orthorhombic VRhIr2 [No. 40]; r²SCAN; G-modulus: 180 GPa; modulus of elasticity in tension: 456 GPa; Poisson's ratio: 0.27; D_calc: 16.4 g/cm^3; bulk modulus (K): 326 GPa; universal anisotropy factor AU: 0.15
BaAg2ThBr8 [P-1]; r²SCAN+rVV10; mean net atomic charge of Ag from Bader analysis: 0.48 e; mean net atomic charge of Ba from Bader analysis: 1.59 e; mean net atomic charge of Th from Bader analysis: 2.45 e; mean net atomic charge of Br from Bader analysis: -0.63 e
cubic ScHfCo4 [No. 216]; PET-OMat-S (machine-learned potential); volume: 13.4 Å³ per atom
tetragonal Ti3MnRh2 [No. 123]; r²SCAN; E_f: -0.64 eV/atom
Cd0.625Zn0.375GeP2 [No. 122], substitutionally disordered alloy; r²SCAN; mean separation between nearest-neighbor cadmium and phosphorus atoms: 2.54 Å; mean separation between nearest-neighbor zinc and phosphorus atoms: 2.40 Å
double perovskite LiSm2IrO6; r²SCAN; Weiss constant θ without 4f-electron moments: 4.2 K
orthorhombic Mg6AlBi [No. 38]; r²SCAN; bare intraband plasma frequency ħω_p: 5.64 eV; smallest principal value of unscreened ħω_p: 5.30 eV; lowest plasmon energy ħω_pl: 11.90 eV; plasmonic quality factor −ε1/ε2 at 633 nm: 1.1; solar absorptance of an opaque sample: 19 %; luminous transmittance of a 10 nm thick film: 14 %
Zr3PtC [Cmcm]; r²SCAN; average QTAIM atomic volume of Zr: 14.8 Å³; average QTAIM atomic volume of Pt: 29.0 Å³; average QTAIM atomic volume of C: 15.1 Å³
orthorhombic Rb2AgNbSe4 [No. 70]; r²SCAN+rVV10; Pugh's ductility index (B/G): 2.19; longitudinal acoustic velocity: 2.64 km/s; vt: 1.40 km/s; Debye sound velocity vD: 1.57 km/s; Debye temperature TD: 148 K; minimum lattice contribution to the thermal conductivity: 0.30 W/(m·K)
Na2CoN [P-3m1], double counting: fixed, bands: r2scan, kelvin: 600; r²SCAN+DMFT at 600 K with a fixed double counting; share of the density of states projected onto magnetic ions at the poorer gap edge in dynamical mean-field theory (0 if there is no gap or a wide band sets it): 0.00 %
triclinic Gd4CoAt5 [No. 2]; r²SCAN+rVV10; density of states at the Fermi level with spin-orbit coupling: 0.14 per eV per atom
orthorhombic SrNiN [No. 62]; r²SCAN; E_f: -0.65 eV/atom
Ge3SiO8 [P3221], interstitial Ge, in the growth that favours it most; r²SCAN with HSE06 band edges (remark: further charges may be stable); formation energy (charge +4, Fermi level at VBM): -5.88 eV; formation energy (charge +3, Fermi level at VBM): -4.91 eV; formation energy (charge +2, Fermi level at VBM): -3.83 eV; formation energy (charge +1, Fermi level at VBM): -0.52 eV; formation energy (charge 0, Fermi level at VBM): 2.65 eV
monoclinic Rh2Pt5 [No. 12]; GGA-PBEsol; volume: 14.6 Å³ per atom
defect stannite ZnIn2Se4; r²SCAN+rVV10 (remark: without LO-TO splitting); maximum zone-center phonon frequency (no LO-TO splitting): 228 cm^-1
tetragonal ScMg2In5 [No. 139]; r²SCAN; g(EF): 0.44 per eV per atom